DFT results

When trigonal CaMg<sub>2</sub>N<sub>2</sub> (0001) on an orthorhombic RuAs<sub>2</sub> (010) substrate is calculated with r2SCAN+rVV10 with HSE06 band edges, the ΔE<sub>v</sub> (film relative to the substrate) is 0.47 eV and the ΔE<sub>c</sub> (film relative to the substrate) is 2.77 eV.
We ran r2SCAN with HSE06 band edges on Si on As's site in CoAs2 [P21/c] (site 4e at 0.16 0.13 0.83, in the growth that favours it most) and found that its formation energy (charge 0, Fermi level at VBM) is 1.22 eV and its formation energy (charge -1, Fermi level at VBM) is 1.23 eV.